Formula, Symmetry, Theory, Result
PrOs4As12, Im-3, r2SCAN, plasma frequency 2.12 eV; rms Fermi velocity 2.50 ×10⁵ m/s; resistivity times mean free path 31.6 ×10⁻¹⁶ Ω m²
Fe2Ni, C2/m, r2SCAN, plasma frequency 6.35 eV; rms Fermi velocity 4.67 ×10⁵ m/s; resistivity times mean free path 8.96 ×10⁻¹⁶ Ω m²; lowest plasma frequency 6.17 eV; highest plasma frequency 6.50 eV; resistivity times mean free path along best axis 7.33 ×10⁻¹⁶ Ω m²
SrMgPd5P2, P4/mmm, r2SCAN, plasma frequency 3.37 eV; rms Fermi velocity 5.18 ×10⁵ m/s; resistivity times mean free path 24.9 ×10⁻¹⁶ Ω m²; lowest plasma frequency 3.28 eV; highest plasma frequency 3.41 eV; resistivity times mean free path along best axis 23.5 ×10⁻¹⁶ Ω m²
VMo2Rh9, P4/mmm, r2SCAN, plasma frequency 5.30 eV; rms Fermi velocity 4.78 ×10⁵ m/s; resistivity times mean free path 9.02 ×10⁻¹⁶ Ω m²; lowest plasma frequency 4.97 eV; highest plasma frequency 5.46 eV; resistivity times mean free path along best axis 8.62 ×10⁻¹⁶ Ω m²
La3Ir8In, R3m, r2SCAN, plasma frequency 2.55 eV; rms Fermi velocity 2.01 ×10⁵ m/s; resistivity times mean free path 16.3 ×10⁻¹⁶ Ω m²; lowest plasma frequency 2.50 eV; highest plasma frequency 2.57 eV; resistivity times mean free path along best axis 15.9 ×10⁻¹⁶ Ω m²
CoNiPd3, P21/m, r2SCAN, plasma frequency 5.43 eV; rms Fermi velocity 4.06 ×10⁵ m/s; resistivity times mean free path 9.03 ×10⁻¹⁶ Ω m²; lowest plasma frequency 5.20 eV; highest plasma frequency 5.59 eV; resistivity times mean free path along best axis 8.07 ×10⁻¹⁶ Ω m²
MgAu5In4, P1, r2SCAN, plasma frequency 5.65 eV; rms Fermi velocity 9.00 ×10⁵ m/s; resistivity times mean free path 14.8 ×10⁻¹⁶ Ω m²; lowest plasma frequency 5.34 eV; highest plasma frequency 5.95 eV; resistivity times mean free path along best axis 13.4 ×10⁻¹⁶ Ω m²
Fe11Si5, Pm-3m, r2SCAN, plasma frequency 3.70 eV; rms Fermi velocity 3.25 ×10⁵ m/s; resistivity times mean free path 12.6 ×10⁻¹⁶ Ω m²; spin polarisation of current 9 %